## Th5Np3S8 [R-3m]
r2SCAN meta-GGA results
unit cell volume (hexagonal axes, Z = 3): 1103 Å³
volume per atom: 22.97 Å³

## δ-WC
CHGNet 0.3.0 (machine-learned potential) results
unit cell volume: 21.23 Å³
number of formula units Z: 1
volume per atom: 10.61 Å³

## GeSi3 [P3m1]
PW91 results
unit cell volume (4 atoms): 84.93 Å³
volume per atom: 21.23 Å³

## In8Mg [I4/mmm]
PET-OMAD-S (machine-learned potential) results
remark: doubtful: it relaxed to a cell whose proportions differ from the given one's by over 8%
unit cell volume: 448.2 Å³
number of formula units Z: 2

## In2ZnS4 [Fmm2]
DFT (PBEsol) results
unit cell volume (Z = 4): 656.5 Å³

## FeZrHf2 [Cmc21]
r2SCAN meta-GGA results
remark: doubtful
unit cell volume (16 atoms): 309.0 Å³

## PbSrS2 [P4/mmm]
vdW-DF-cx results
unit cell volume: 105.4 Å³
number of formula units Z: 1

## AlIn3NSb3 [Cm]
PET-OMat-S (machine-learned potential) results
unit cell volume: 414.0 Å³
number of atoms in the cell: 16

## Bi3SbTe6 [Pm]
r2SCAN+rVV10 results
unit cell volume: 345.3 Å³
number of formula units Z: 1
volume per atom: 34.53 Å³

## HfS2 [Fm-3m]
MACE-MPA-0 (machine-learned potential) results
unit cell volume (12 atoms): 242.5 Å³

## MgRbH2F [P4/mmm]
r2SCAN meta-GGA results
unit cell volume: 68.13 Å³
number of atoms in the cell: 5

## Sn3Co2 [P-4c2]
DFT (PBEsol) results
unit cell volume: 349.9 Å³
number of formula units Z: 4

## MgSr2BaGe2O8 [P-3m1]
SevenNet-0+D3(BJ) (machine-learned potential) results
unit cell volume (14 atoms): 196.8 Å³

## Eu4H9 [I4/mmm]
r2SCAN meta-GGA results
unit cell volume: 340.3 Å³
number of formula units Z: 2

## ScGaN2 [C2/m]
PET-MAD-S 1.6 (machine-learned potential) results
unit cell volume: 166.8 Å³
number of atoms in the cell: 16
volume per atom: 10.42 Å³

## NbRuBa2O6 [P4/mmm]
SevenNet-l3i5 (machine-learned potential) results
unit cell volume: 138.8 Å³
number of atoms in the cell: 10
volume per atom: 13.88 Å³